Computed values

Formula  Symmetry  Functional  Formation energy relative to the convex hull [meV per atom]  Cohesive energy [eV per atom]  DOS at the Fermi level [per eV per atom]  Band-structure Sommerfeld coefficient γ_band [mJ/(mol K²)]  Crystal density [g/cc]
Zr4FeAl  P4/mcc  r2SCAN  81  5.35  0.95  13.44  6.15